Calculated properties

At the DFT-r2SCAN level, VCrGaN (Pmma) shows a net magnetic moment of 0.00 μB/formula unit.
At the DFT-r2SCAN level, tetragonal Ca2HgAl (P4/mmm) shows a net moment of 0.00 μB/formula unit.
According to DFT-r2SCAN, orthorhombic BaAg2HgF6 (Cmmm) has a total spin moment of 0.00 μB per formula unit.
According to DFT-r2SCAN, tetragonal TiAl7 (P4/mmm) has a total spin moment per formula unit of 0.00 μB.
At the DFT-PBEsol level, hexagonal GdAg3Si2 (P6/mmm) (remark: another spin order may be lower) shows a magnetic moment of 7.29 μB/formula unit.
At the DFT-r2SCAN level, HfNbSi2 (Pc) shows a magnetic moment per formula unit of 0.00 μB.
According to r2SCAN+D4, monoclinic CuScCl4 (Pc) has a net moment per formula unit of 0.00 μB.
According to r2SCAN+rVV10, hexagonal Ra2Mn2Sb2O (P6_3/mmc) has a total spin moment per formula unit of 0.00 μB.
According to DFT-r2SCAN, orthorhombic Ag3RhF8 (C222) has a total magnetic moment of 0.00 μB per formula unit.
According to DFT-r2SCAN, cubic Li3OF (Pm-3m) has a total spin moment of 0.00 μB/formula unit.
According to DFT-PBEsol, rhombohedral HgVF6 (R-3) (remark: other calculations of this phase find no net moment) has a net magnetic moment per formula unit of 1.00 μB.
At the DFT-PBEsol level, orthorhombic Fe3CoNi8 (Pmmm) (remark: another spin order may be lower) shows a total magnetic moment of 15.06 μB per formula unit.